With DFT-HSE06, we obtain for ordered Cs0.75Rb0.25AsH [P1] a conventional cell volume of 357.1 Å³ and a number of atoms in the cell of 12.

With DFT-PBEsol, we obtain for Pd2SiY [Pnma] a conventional cell volume of 273.6 Å³ and a number of formula units Z of 4.

With PET-MAD-S 1.6 (machine-learned potential), we obtain for HfLiGe [I4/mmm] a conventional cell volume of 207.0 Å³ and a number of atoms in the cell of 12.

With r2SCAN+D3(BJ), we obtain for C14N2H6SeO [P1] a conventional cell volume of 248.9 Å³, a number of formula units Z of 1 and a volume per atom of 10.37 Å³.

With DFT-PBEsol, we obtain for AsCoSc2 [Amm2] a conventional cell volume (8 atoms) of 134.8 Å³.

Calculations on Ge2La3O14SbZn3 [P3] with DFT-r2SCAN yield a conventional cell volume of 314.4 Å³ and a number of atoms in the cell of 23.

Calculations on AsBiFr4Sb4 [Fmm2] with DFT-PBEsol yield a conventional cell volume of 1918 Å³ and a number of atoms in the cell of 40.

With DFT-r2SCAN, we obtain for polar orthorhombic O2Zr a conventional cell volume (Z = 4) of 136.7 Å³.

Calculations on CsN8Sc4Zr3 [P-6m2] with r2SCAN+rVV10 yield a conventional cell volume (16 atoms) of 206.4 Å³.

With r2SCAN+rVV10, we obtain for Cl3Cr [R-3c] a conventional cell volume (hexagonal axes) of 482.4 Å³ and a number of atoms in the cell of 24.

Calculations on CaO3Sn [Cmcm] with DFT-PBEsol yield a conventional cell volume of 242.8 Å³ and a number of formula units Z of 4.

Calculations on SSeV [P3m1] with PBE+D3(BJ) yield a conventional cell volume (9 atoms) of 156.3 Å³.